r²SCAN predicts that ScRh2Ir (Cmmm) has a rigidity modulus of 113 GPa, a modulus of elasticity of 291 GPa, a Poisson's ratio of 0.29, a volumetric mass density of 12.4 g/cm3, an incompressibility K of 228 GPa and an A^U of 0.65.
r²SCAN gives KCuThS3 (Cmcm) a rigidity modulus of 17.3 GPa, a modulus of elasticity of 44.7 GPa, a Poisson's ratio of 0.29, a volumetric mass density of 4.75 g/cm3, an incompressibility K of 30.2 GPa and an A^U of 6.9.
r²SCAN predicts that ZnCu4Hf (F-43m) has a rigidity modulus of 71.9 GPa, a modulus of elasticity of 187 GPa, a Poisson's ratio of 0.30, a volumetric mass density of 10.3 g/cm3, an incompressibility K of 154 GPa and an A^U of 0.26.
r²SCAN predicts that LiLu2CH3 (P63/mmc) has a rigidity modulus of 61 GPa and a modulus of elasticity of 143 GPa.
r²SCAN gives CrMoTa6 (I4/mmm) a rigidity modulus of 72.1 GPa, a modulus of elasticity of 193 GPa, a Poisson's ratio of 0.34, a volumetric mass density of 15.1 g/cm3, an incompressibility K of 195 GPa and an A^U of 0.01.
r²SCAN+rVV10 gives Ba6Sb3O2 (I4/mmm) a rigidity modulus of 15.4 GPa, a modulus of elasticity of 40.5 GPa, a Poisson's ratio of 0.32, a volumetric mass density of 5.22 g/cm3, an incompressibility K of 36.7 GPa and an A^U of 0.82.
r²SCAN predicts that Rh2PdPt (P4mm) has a rigidity modulus of 101 GPa, a modulus of elasticity of 268 GPa, a Poisson's ratio of 0.32, a volumetric mass density of 14.6 g/cm3, an incompressibility K of 250 GPa and an A^U of 0.22.
r²SCAN+U predicts that Ti2MgO4 (P41) has a rigidity modulus of 65 GPa and a modulus of elasticity of 173 GPa.
r²SCAN predicts that Rh12Hf3Sc (P4/mmm) has a rigidity modulus of 115 GPa, a modulus of elasticity of 297 GPa, a Poisson's ratio of 0.28, a volumetric mass density of 12.6 g/cm3, an incompressibility K of 230 GPa and an A^U of 0.56.
r²SCAN+rVV10 gives Zn4HgSe5 (I-4) a rigidity modulus of 26 GPa and a modulus of elasticity of 68 GPa.
r²SCAN+rVV10 predicts that olivine-type SnCa2S4 has a rigidity modulus of 18.6 GPa, a modulus of elasticity of 48.9 GPa, a Poisson's ratio of 0.32, a volumetric mass density of 2.94 g/cm3, an incompressibility K of 43.5 GPa and an A^U of 0.29. Experiment gives it a density of 2.9256 g/cm³ (orthorhombic, calculated from X-ray cell).
r²SCAN predicts that GaZr4Ge (P4/mcc) has a rigidity modulus of 78.4 GPa, a modulus of elasticity of 193 GPa, a Poisson's ratio of 0.23, a volumetric mass density of 6.95 g/cm3, an incompressibility K of 118 GPa and an A^U of 0.20.
r²SCAN+rVV10 gives MnAlO4H (Pm) a rigidity modulus of 151 GPa and a modulus of elasticity of 364 GPa.
r²SCAN predicts that Ir3Zr5 (P63/mcm) has a rigidity modulus of 50 GPa and a modulus of elasticity of 137 GPa.
r²SCAN predicts that PtCa4O6 (R-3c) has a rigidity modulus of 56.0 GPa, a modulus of elasticity of 145 GPa, a Poisson's ratio of 0.30, a volumetric mass density of 5.34 g/cm3, an incompressibility K of 118 GPa and an A^U of 0.89.
r²SCAN+rVV10 gives NbKSe2 (P63/mmc) a rigidity modulus of 43 GPa and a modulus of elasticity of 106 GPa.
r²SCAN predicts that AlZr6Mg (P4/mmm) has a rigidity modulus of 51.0 GPa, a modulus of elasticity of 129 GPa, a Poisson's ratio of 0.26, a volumetric mass density of 5.72 g/cm3, an incompressibility K of 91.2 GPa and an A^U of 0.45.
r²SCAN+rVV10 gives Ca3BiP (P4/mbm) a rigidity modulus of 27.2 GPa, a modulus of elasticity of 67.1 GPa, a Poisson's ratio of 0.23, a volumetric mass density of 3.87 g/cm3, an incompressibility K of 41.4 GPa and an A^U of 0.43.
r²SCAN gives Ru4Zr5Mg (P4/mmm) a rigidity modulus of 68.6 GPa, a modulus of elasticity of 176 GPa, a Poisson's ratio of 0.28, a volumetric mass density of 8.09 g/cm3 and an incompressibility K of 127 GPa.
r²SCAN predicts that Ga4ZnFe2Ge (Pnnm) has a rigidity modulus of 72 GPa and a modulus of elasticity of 179 GPa.
GGA-PBEsol gives Ti2ZrGe (Cmcm) a rigidity modulus of 78 GPa and a modulus of elasticity of 194 GPa.
r²SCAN predicts that Zn4Ni5Mo (P4/mmm) has a rigidity modulus of 83.9 GPa, a modulus of elasticity of 219 GPa, a Poisson's ratio of 0.30, a volumetric mass density of 9.14 g/cm3, an incompressibility K of 185 GPa and an A^U of 1.2.
r²SCAN predicts that Ti3MgN (Pm-3m) has a rigidity modulus of 85.7 GPa, a modulus of elasticity of 216 GPa, a Poisson's ratio of 0.26, a volumetric mass density of 4.14 g/cm3, an incompressibility K of 149 GPa and an A^U of 0.02.
r²SCAN gives FeV7 (I4/mmm) a rigidity modulus of 43.9 GPa, a modulus of elasticity of 121 GPa, a Poisson's ratio of 0.37, a volumetric mass density of 6.67 g/cm3, an incompressibility K of 157 GPa and an A^U of 1.9.
r²SCAN+rVV10 gives antiperovskite SnBa3O a rigidity modulus of 29.1 GPa, a modulus of elasticity of 71.1 GPa, a Poisson's ratio of 0.22, a volumetric mass density of 5.65 g/cm3, an incompressibility K of 42.6 GPa and an A^U of 0.01.
r²SCAN predicts that IrIn6O12 (R-3) has a rigidity modulus of 63.5 GPa, a modulus of elasticity of 169 GPa, a Poisson's ratio of 0.33, a volumetric mass density of 7.66 g/cm3, an incompressibility K of 170 GPa and an A^U of 0.54.
r²SCAN predicts that PrIr2B2 (Fddd) has a rigidity modulus of 59.1 GPa, a modulus of elasticity of 162 GPa, a Poisson's ratio of 0.37, a volumetric mass density of 12 g/cm3, an incompressibility K of 202 GPa and an A^U of 1.5.
r²SCAN predicts that A15 V3Pt (Pm-3n) has a rigidity modulus of 113 GPa and a modulus of elasticity of 288 GPa.
r²SCAN predicts that SnInPdBa (R3m) has a rigidity modulus of 21.1 GPa, a modulus of elasticity of 55.5 GPa, a Poisson's ratio of 0.31, a volumetric mass density of 6.71 g/cm3, an incompressibility K of 48.3 GPa and an A^U of 0.26.
r²SCAN predicts that La5CO4 (I4/m) has a rigidity modulus of 65.3 GPa, a modulus of elasticity of 167 GPa, a Poisson's ratio of 0.28, a volumetric mass density of 7.17 g/cm3, an incompressibility K of 124 GPa and an A^U of 0.25.
r²SCAN+U gives Mo2Sr3O7 (C2/c) a rigidity modulus of 64 GPa and a modulus of elasticity of 167 GPa.
r²SCAN gives Cu4Y3B4C3 (I4/mmm) a rigidity modulus of 79.9 GPa, a modulus of elasticity of 204 GPa, a Poisson's ratio of 0.27, a volumetric mass density of 5.89 g/cm3, an incompressibility K of 151 GPa and an A^U of 0.43.